Calculations on Ba3ZnTa2O9 in P-3m1 with HSE06 yield a conventional cell volume (15 atoms) of 205.8 Å³.
Calculations on Y2Ni9Be8 in R-3m with r2SCAN yield a conventional cell volume (hexagonal axes, 57 atoms) of 635.0 Å³.
With HSE06, we obtain for W2VO6 in P42/mnm a conventional cell volume of 193.0 Å³ and a number of atoms in the cell of 18.
Calculations on Ru2PdNiGe4 in Pm with HSE06 yield a conventional cell volume (Z = 1) of 116.8 Å³.
With HSE06, we obtain for KBiTi2O6 in P4mm (remark: doubtful: it relaxed to a cell whose proportions differ from the given one's by over 8%) a conventional cell volume of 134.7 Å³ and a number of formula units Z of 1.
Calculations on RbZnP in P4/nmm with r2SCAN yield a conventional cell volume of 146.0 Å³ and a number of formula units Z of 2.
Calculations on MnTe in P63/mmc with PET-OMat-S (machine-learned potential) (remark: doubtful: it relaxed to a cell whose proportions differ from the given one's by over 8%) yield a conventional cell volume (4 atoms) of 93.02 Å³.
Calculations on TiZnBi in I4/mmm with PET-OMat-S (machine-learned potential) yield a conventional cell volume (Z = 4) of 252.9 Å³ and a volume per atom of 21.08 Å³.
With r2SCAN, we obtain for Rb2CoF6 in I4/mmm a conventional cell volume of 298.3 Å³ and a number of atoms in the cell of 18.
With r2SCAN+rVV10, we obtain for I2O3 in C2 a conventional cell volume of 200.3 Å³ and a number of formula units Z of 2.
With PET-OMAD-S (machine-learned potential), we obtain for NbSiC2 in R3m a conventional cell volume (hexagonal axes, Z = 3) of 146.2 Å³.
Calculations on Ir2S3 in Pbcn with PET-OMAD-S+D3(BJ) (machine-learned potential) yield a conventional cell volume of 301.9 Å³ and a number of formula units Z of 4.
Calculations on B2 IrAl with r2SCAN0 yield a conventional cell volume (Z = 1) of 26.22 Å³.
With PET-OMat-S (machine-learned potential), we obtain for Ta2WSi6 in C222 a conventional cell volume of 257.9 Å³ and a number of atoms in the cell of 18.
Calculations on Ca4Pt in P2/m with HSE06 yield a conventional cell volume (Z = 1) of 187.9 Å³ and a volume per atom of 37.57 Å³.
Calculations on GaAlSTeSe in P1 with r2SCAN yield a conventional cell volume (10 atoms) of 267.7 Å³ and a volume per atom of 26.77 Å³.